DFT results

TiCrRu5Ir [Amm2]; PBEsol+SOC (remark: doubtful: it includes the strain energy of another functional's geometry); energy relative to the composition-weighted average of TiCrIr₆ and TiCrRu₆ in their P4/mmm forms: -19.04 meV atom⁻¹